Simulation summary

Within r2SCAN meta-GGA, Y<sub>5</sub>Ir<sub>4</sub>Zn [P4/mmm] is found to have a volume of 20 Å³ per atom.